DFT results

Experimentally, Cs3BAs2 (monoclinic) has a band gap of 1.8 eV (single crystal).
Q: What does HSE06 give for Cs3BAs2 [C2/c]?
A: The theoretical band-gap energy is 2.29 eV.